Simulation summary

## Fe2 Mg3 O7 in Cmc2$_{1}$
r2SCAN+U and HSE06 results
maximum thickness-shear electromechanical coupling coefficient k²: 5.5 %
maximum e$_{31}$,f: 1.01 C/m²
(e$_{31}$,f²/ε)_max: 5.3 GPa

## Fe1 Mg2 O6 Ru1 in R3
r2SCAN+U and HSE06 results
maximum thickness-shear electromechanical coupling coefficient k²: 7.9 %
maximum e$_{31}$,f: 0.95 C/m²
(e$_{31}$,f²/ε)_max: 4.9 GPa

## O9 Se3 Te1 in Cc
r²SCAN results
maximum thickness-shear electromechanical coupling coefficient k²: 10.6 %
maximum e$_{31}$,f: 0.51 C/m²
(e$_{31}$,f²/ε)_max: 2.0 GPa

## CaMn2(P2O7)2 in P1
r2SCAN+U and HSE06 results
maximum thickness-shear electromechanical coupling coefficient k²: 14.5 %
maximum e$_{31}$,f: 0.87 C/m²
(e$_{31}$,f²/ε)_max: 10.5 GPa

## manganese silicon nitride in Pna2$_{1}$
r2SCAN and HSE06 results
maximum thickness-shear electromechanical coupling coefficient k²: 2.8 %
maximum e$_{31}$,f: 0.80 C/m²
(e$_{31}$,f²/ε)_max: 6.7 GPa

## Ge2 La6 Mn1 S14 in P3
r2SCAN and PBEsol+U results
maximum thickness-shear electromechanical coupling coefficient k²: 4.2 %
maximum e$_{31}$,f: 0.73 C/m²
(e$_{31}$,f²/ε)_max: 3.0 GPa

## Bi2 Hf3 Pd4 Sb2 in I$\bar{4}$2m
r²SCAN results
maximum thickness-shear electromechanical coupling coefficient k²: 0.1 %
maximum e$_{31}$,f: 0.13 C/m²
(e$_{31}$,f²/ε)_max: 0.09 GPa

## Ge1 Mn1 O6 Te1 in P312
r2SCAN+U and HSE06 results
maximum thickness-shear electromechanical coupling coefficient k²: 0.0 %
maximum e$_{31}$,f: 0.09 C/m²
(e$_{31}$,f²/ε)_max: 0.08 GPa

## Ba5P2O2 in Ima2
r2SCAN+rVV10 and r2SCAN results
maximum thickness-shear electromechanical coupling coefficient k²: 9.3 %
maximum e$_{31}$,f: 0.98 C/m²
(e$_{31}$,f²/ε)_max: 4.8 GPa

## Ca1 O10 P2 V2 in Fdd2
r2SCAN+U and HSE06 results
maximum thickness-shear electromechanical coupling coefficient k²: 3.0 %
maximum e$_{31}$,f: 0.59 C/m²
(e$_{31}$,f²/ε)_max: 3.4 GPa

## Mo2 O12 Y5 in Pmn2$_{1}$
r2SCAN+U and HSE06 results
maximum thickness-shear electromechanical coupling coefficient k²: 0.2 %
maximum e$_{31}$,f: 0.24 C/m²
(e$_{31}$,f²/ε)_max: 0.36 GPa

## As1 Ru1 Sb1 in Pmn2$_{1}$
r²SCAN results
maximum thickness-shear electromechanical coupling coefficient k²: 0.0 %
maximum e$_{31}$,f: 0.13 C/m²
(e$_{31}$,f²/ε)_max: 0.06 GPa

## Fe1 Ge1 Mn1 Ta1 in F$\bar{4}$3m
r²SCAN results
maximum thickness-shear electromechanical coupling coefficient k²: 0.0 %
maximum e$_{31}$,f: 0.20 C/m²
(e$_{31}$,f²/ε)_max: 0.07 GPa

## cadmium selenate in Pmn2$_{1}$
r²SCAN results
maximum thickness-shear electromechanical coupling coefficient k²: 23.5 %
maximum e$_{31}$,f: 1.23 C/m²
(e$_{31}$,f²/ε)_max: 21.5 GPa